{"compound": "BaPbTi2O6", "space_group": "Amm2", "method": "MACE-MPA-0+D3(BJ) (machine-learned potential)", "unit cell volume [Å³]": 257.9, "number of formula units Z": 2, "volume per atom [Å³]": 12.90}
{"compound": "B1 N1 S2 Y4", "space_group": "P2/m", "method": "HISS", "unit cell volume [Å³]": 151.7, "number of atoms in the cell": 8}
{"compound": "Ni2In-type CaH2", "space_group": "P63/mmc", "method": "PET-OMat-S (machine-learned potential)", "unit cell volume (Z = 2) [Å³]": 67.48}
{"compound": "Ag2 P1 Se1", "space_group": "R3̄m", "method": "PBE", "unit cell volume (hexagonal axes, Z = 3) [Å³]": 234.4, "volume per atom [Å³]": 19.53}
{"compound": "La1 Rb1 S2", "space_group": "R3̄m", "method": "PBEsol", "unit cell volume (hexagonal axes) [Å³]": 356.8, "number of formula units Z": 3}
{"compound": "InGa3P3Sb", "space_group": "P3m1", "method": "r²SCAN", "unit cell volume [Å³]": 189.4, "number of atoms in the cell": 8}
{"compound": "Al2 Lu1 O6 Y1", "space_group": "I4̄2m", "method": "PBEsol", "unit cell volume [Å³]": 199.0, "number of formula units Z": 2, "volume per atom [Å³]": 9.951}
{"compound": "thortveitite-type indium pyrosilicate", "method": "PET-OMAD-S (machine-learned potential)", "unit cell volume [Å³]": 265.1, "number of atoms in the cell": 22}